Calculated properties

| Formula | Space group | Functional | Result |
|---|---|---|---|
| Nb5CuSn3 | P63/mcm | r2SCAN | bulk resistivity times mean free path along the axis where the product is largest 32.2 ×10⁻¹⁶ Ω m² |
| Y2ScCu | #99 | r2SCAN | bulk resistivity times mean free path along the axis where the product is largest 42.0 ×10⁻¹⁶ Ω m²; transport spin polarisation -10 % |
| Zr3Ag2Al7 | #166 | r2SCAN | bulk resistivity times mean free path along the axis where the product is largest 33.0 ×10⁻¹⁶ Ω m² |
| Mg5Cu3 | P4/mmm | r2SCAN | bulk resistivity times mean free path along the axis where the product is largest 12.7 ×10⁻¹⁶ Ω m² |
| Y4HfIn5 | #123 | r2SCAN | bulk resistivity times mean free path along the axis where the product is largest 41.0 ×10⁻¹⁶ Ω m² |
| Ti6CrFe5 | #71 | r2SCAN | bulk resistivity times mean free path along the axis where the product is largest 14.7 ×10⁻¹⁶ Ω m²; transport spin polarisation 29 % |
| UPb | #141 | r2SCAN | bulk resistivity times mean free path along the axis where the product is largest 21.4 ×10⁻¹⁶ Ω m² |
| BaPd8P2 | #12 | r2SCAN | bulk resistivity times mean free path along the axis where the product is largest 34.3 ×10⁻¹⁶ Ω m² |
| YMnAl4 | #51 | r2SCAN | bulk resistivity times mean free path along the axis where the product is largest 31.5 ×10⁻¹⁶ Ω m²; transport spin polarisation -1 % |
| Hf3Mo2Zn | #65 | r2SCAN | bulk resistivity times mean free path along the axis where the product is largest 14.6 ×10⁻¹⁶ Ω m² |
| ScCoAl4 | #63 | r2SCAN | bulk resistivity times mean free path along the axis where the product is largest 33.2 ×10⁻¹⁶ Ω m² |
| Y4ScZn5 | P4/mmm | r2SCAN | bulk resistivity times mean free path along the axis where the product is largest 20.5 ×10⁻¹⁶ Ω m² |